| Formula | Space group | System | Functional | Result | measured |
|---|---|---|---|---|---|
| Ir-Pt-Zn compound IrPt2Zn6 | C2/m, #12 | - | r2SCAN | unscreened Drude plasma energy 6.00 eV; smallest eigenvalue of the unscreened plasma frequency tensor 4.94 eV; lowest plasmon energy 15.71 eV; localised surface plasmon Q factor (−ε_1/ε_2) for 633 nm light 0.34; solar absorptance of an opaque sample 35 %; visible light transmittance of a 10 nm film 27 % | - |
| Ag2S3Si | P21/c, #14 | - | r2SCAN | modulus of rigidity (G) 13.8 GPa; elastic modulus 37.3 GPa; Poisson's ratio (μ) 0.35; mass density 4.38 g cm⁻³; hydrostatic bulk modulus 41.3 GPa; universal anisotropic index 0.19 | density = 4.3988 g/cm³ (monoclinic, calculated from X-ray cell) |
| CuLi2N2NiSr | I-4m2, #119 | double counting: fixed, bands: pbesol, kelvin: 600 | PBEsol+DMFT at 600 K with a fixed double counting | relative DMFT spectral weight of the magnetic ions at the poorer gap edge (taken as 0 for no gap or a gap set by a wide band) 0.00 % | - |
| trigonal Te(10-10)/orthorhombic BaAu2P4(011) stack | - | - | r2SCAN+rVV10 | W_sep 0.712 J m-2; minimum atom–atom distance between film and substrate 2.45 angstrom; interface dipole -0.383 eV | - |
| titanium iron rhodium antimonide Ti2FeRhSb2 | R3m, #160 | - | r2SCAN | (ρλ)_max (worst transport axis) 777 ×10⁻¹⁶ Ω m² | - |
| cesium silver fluoride CsAgF3 | I4/mcm, #140 | - | r2SCAN | 5p orbital population per Cs atom (occupied states) 5.9; normalized first moment of the occupied Cs 5p projected density of states about the VBM -6.40 eV; 4d orbital population per Ag atom (occupied states) 9.3; normalized first moment of the occupied Ag 4d projected density of states about the VBM -2.97 eV; 2p orbital population per F atom (occupied states) 5.7; normalized first moment of the occupied F 2p projected density of states about the VBM -3.40 eV | - |
| AsLa6Si2Te3 | C2/m, #12 | - | r2SCAN+rVV10 | width of the hyperbolic region 0.00 eV; average interband contribution to Im(ε) in the 800–2500 nm range 5.4 | - |
| C18H20MnN4O6S2 | P-1 | - | r2SCAN+rVV10 shifted to the HSE06 gap | refractive index at 589 nm in a direction 47° from the a axis 1.66; index of refraction at 589 nm for light polarized 39° from the c-axis 1.79; index of refraction at 589 nm along a principal axis tilted 30° from b 2.27 | - |
| Cd3S2Se | P31m, #157 | - | r2SCAN0 | computed smallest valence-to-conduction band gap at the same k-point 2.857 eV | - |
| Y-Zn-Ga compound YZn2Ga | P63/mmc, #194 | (10-10) surface, 7.4 Å thick | r2SCAN | WF 3.00 eV | - |
| Sc-Ni-Ru-Ga compound Sc3Ni2RuGa3 | P-62m, #189 | - | r2SCAN | absorption cross section per particle volume (C_abs/V) for a small sphere immersed in water, 400 to 700 nm 13 μm²/μm³; absorption cross section per particle volume (C_abs/V) for a small sphere immersed in water, 700 to 1350 nm 7.0 μm²/μm³ | - |
| ordered AgGaTe1.5S0.5 | C2, #5 | - | r2SCAN+rVV10 | density-of-states mass of conduction electrons 0.11 m_0; 300 K effective density of conduction-band states N_C 9.5e+17 cm⁻³; energy separation between the two lowest conduction bands 1.27 eV; m_h* 0.44 m_0; hole density-of-states effective mass 0.53 m_0; valence-band effective DOS at 300 K 9.7e+18 cm⁻³ | - |